DFT results

## Fe2Al9Si4O24 (C2/m, No. 12)
r2SCAN+U results
energy above hull (E_hull): 13 meV/atom
ρ_calc: 3.86 g/cm3